First-principles data

1. SrMgNiF6 (No. 163), T = 300 K: r²SCAN+U frequency below which heat is carried (50%) 58 cm-1, frequency below which heat is carried (90%) 141 cm-1
2. C34H30N4O2 (P-1): r²SCAN+rVV10 electrons per atom (filled shells, N 2p) 3.4, band centre from the valence band top (filled shells, N 2p) -4.93 eV
3. Ag2HgCl5 (No. 15): hybrid DFT (HSE06) computed least direct gap 0.88 eV
4. HfTi4Nb2 (No. 166): DFT (r2SCAN) states at the Fermi level per eV per atom of its element (Hf 5d) 0.93, states at the Fermi level per eV per atom of its element (Ti 3d) 1.01, states at the Fermi level per eV per atom of its element (Nb 4d) 0.87
5. Sr2GaSnBi (No. 59): r²SCAN+rVV10 states at the Fermi level 0.20 per eV per atom
6. bromine mononitrate (No. 19), free carriers (electrons): r²SCAN with spin–orbit coupling Seebeck coefficient at 900 K (doping 1e+18 per cm³) -785 μV/K, Seebeck coefficient at 900 K (doping 1e+19 per cm³) -586 μV/K, Seebeck coefficient at 900 K (doping 1e+20 per cm³) -388 μV/K, Seebeck coefficient at 900 K (doping 1e+21 per cm³) -195 μV/K
7. A-type Y2O3 (P-3m1): the RPA on formation and cohesion (on r²SCAN's orbitals) formation energy by the RPA -3.86 eV per atom, cohesive energy by the RPA 7.04 eV per atom; vs experiment: Y2O3 (Ia-3): formation enthalpy -1900 kJ/mol, or -3.9 eV/atom (298 K); Y2O3 (cubic, Ia-3): cohesive energy 7.27 eV per atom (atomization enthalpy at 298 K, thermochemical cycle)
8. Sr7CaCo4Fe4O24 (No. 160): r²SCAN+U states at the Fermi level per eV per atom of its element (Sr 4d) 0.003, states at the Fermi level per eV per atom of its element (Ca 3d) 0.002, states at the Fermi level per eV per atom of its element (Co 3d) 0.12, states at the Fermi level per eV per atom of its element (Fe 3d) 0.10, states at the Fermi level per eV per atom of its element (O 2p) 0.17
9. VFeRhIr (No. 119): DFT (r2SCAN) elastic constant (C11) 341 GPa, elastic constant (C12) 167 GPa, elastic constant (C13) 202 GPa, elastic constant (C33) 359 GPa, elastic constant (C44) 163 GPa, elastic constant (C66) 177 GPa
10. ilmenite-type magnesium metastannate (No. 148): vdW-DF3-opt2 volume 11 Å³ per atom
11. Nb2Ru5B2Sb (P4/mbm): DFT (r2SCAN) resistivity times mean free path along worst axis 118 ×10⁻¹⁶ Ω m²
12. W3MoSe2S6 (No. 187): r²SCAN+rVV10 computed least direct gap slope with log volume -2.01 eV, hydrostatic bulk modulus 40.7 GPa
13. CsMoHP2O9 (No. 14): r²SCAN shifted to the HSE06 gap onset of direct absorption at 1 per μm 4.89 eV, computed onset above band gap 0.10 eV, onset of direct absorption at 10 per μm 5.27 eV, direct absorption at 589 nm 0.00 per μm, efficiency of an ideal solar cell 0.5 μm thick by direct absorption 0.0 %
14. BaCa2Ti2O7 (No. 139): DFT (r2SCAN) electron density of states mass 1.6 m_e, effective density of conduction states at 300 K 5.2e+19 per cm³, distance to the next conduction band 0.03 eV, hole mass 1.7 m_e, hole density of states mass 2.8 m_e, effective density of valence states at 300 K 1.2e+20 per cm³
15. C7H10N2O2 (No. 2): r²SCAN+rVV10 shear modulus 7.7 GPa, Young's modulus 19.6 GPa, Poisson ratio 0.27, density 1.47 g/cm³, hydrostatic bulk modulus 13.5 GPa, universal anisotropy index 3.6
16. C2I4O2Pt2 (No. 15): r²SCANh computed smallest direct gap 2.507 eV
17. Co2AlGe2 (No. 164), +2% biaxial strain parallel to (0001): HSEsol+SOC density of states within about 0.2 eV of the Fermi level 0.258 states/eV per atom, energy relative to the unstrained cell 8.034 meV/atom, mean in-plane stress, positive in tension 4.787 GPa
18. Hf3CN2 (No. 71): the Boltzmann equation for a metal (r²SCAN, scaled by Ziman's formula, with PBEsol's spin-orbit correction) phonon-limited resistivity at 77 K by Ziman's formula 1.38 μΩ cm
19. Ta4SnGeC2 (No. 187): DFT (r2SCAN) bulk modulus 200 GPa
20. Y2Pt (No. 12): DFT (r2SCAN) computed band gap 0.0 eV
21. Ba3Co2O8 (No. 166): r²SCAN+U electron density of states mass 7.7 m_e, effective density of conduction states at 300 K 5.4e+20 per cm³, distance to the next conduction band 0.02 eV, hole mass 5.5 m_e, hole density of states mass 13 m_e, effective density of valence states at 300 K 1.2e+21 per cm³
22. KMgP (P4/nmm), at 300 K: DFT (r2SCAN) cubic forces at classical thermal displacements percent of harmonic 18, four phonon percent of heat carrying phonons scattering 9, tunnelling percent of conductivity 2
23. Ra2AcIrO6 (R-3): DFT (r2SCAN) magnetic moment 0.2 μB per atom
24. Ag2CuAsS4 (No. 82): r²SCAN with spin–orbit coupling (remark: The undoped crystal's own electrons and holes change the coefficient by 10 μV/K or more up to 10¹⁸ per cm³ at 600 K and up to 10¹⁹ at 900 K, and the second set's often at heavier doping and lower temperature too. Those values, of which some even have their sign reversed, hang on the gap, and on giving electrons and holes the same relaxation time. r2SCAN usually makes a gap too narrow. HSE06 gives these bands a gap of 1.34 eV) undoped conductivity over relaxation time (a, 300 K) 3.8e-05 ×10¹⁸ per Ω m s, undoped conductivity over relaxation time (a, 600 K) 0.027 ×10¹⁸ per Ω m s, undoped conductivity over relaxation time (a, 900 K) 0.30 ×10¹⁸ per Ω m s, undoped conductivity over relaxation time (c, 300 K) 4.1e-05 ×10¹⁸ per Ω m s, undoped conductivity over relaxation time (c, 600 K) 0.029 ×10¹⁸ per Ω m s, undoped conductivity over relaxation time (c, 900 K) 0.28 ×10¹⁸ per Ω m s